DFT results

BaBi2O6 (space group P-31m) | DFT-r2SCAN | cell volume V 157.3 Å³ | number of formula units Z 1
monoclinic Cs2K2IrO4 (space group #12) | DFT-r2SCAN | volume of the unit cell 391.1 Å³ | number of atoms in the cell 18
ZnIn2SnO6 (space group P-6m2) | DFT-r2SCAN | volume of the conventional unit cell (Z = 1) 127.5 Å³
tetragonal Ru3Ta3Ni2 (space group #99) | MACE-MPA-0 (machine-learned potential) | volume of the conventional unit cell (8 atoms) 115.2 Å³
CaIn2Po4 (space group I422) | PET-MAD-S 1.6 (machine-learned potential) | cell volume V 507.0 Å³ | number of formula units Z 2
orthorhombic Au3SF2 (space group #71) | r2SCAN+D3(BJ) | conventional cell volume 199.7 Å³ | number of atoms in the cell 12
rock-salt indium monophosphide | PET-OMAD-S (machine-learned potential) | unit cell volume (Z = 4) 162.9 Å³
Mg2GeO4 (space group Fd-3m) | AM05 | unit cell volume 565.3 Å³ | number of atoms in the cell 56
orthorhombic SrCoNi (space group #74) | DFT-r2SCAN | unit cell volume (Z = 4) 208.3 Å³
monoclinic La2Ag3Al (space group #8) | PET-OMat-S (machine-learned potential) | volume of the unit cell (12 atoms) 293.1 Å³ | volume per atom 24.42 Å³
tetragonal Ta4Cr3RuN4 (space group #107) | DFT-r2SCAN | volume of the conventional unit cell 269.8 Å³ | number of formula units Z 2
CdSn2I6 (space group C2/m) | PET-OMAD-S+D3(BJ) (machine-learned potential) | cell volume (18 atoms) 635.1 Å³ | volume per atom 35.28 Å³
NbSeCl (space group R3m) | vdW-DF-cx | unit cell volume (hexagonal axes, Z = 3) 185.0 Å³
tetragonal Mn3Sn (space group #99) | DFT (LDA) | unit-cell volume (4 atoms) 52.44 Å³
monoclinic BiNbReO6 (space group #14) | DFT-HSE06 | unit cell volume 448.9 Å³ | number of atoms in the cell 36
Ga2PBr (space group R3m) | PBE+D3(BJ) | conventional cell volume (hexagonal axes, 12 atoms) 312.2 Å³